First-principles data

| crystal | space group | theory | bulk modulus [GPa] |
|---|---|---|---|
| Mn5NiCo6 | Cmmm | MACE-MPA-0 (machine-learned potential) | 165 |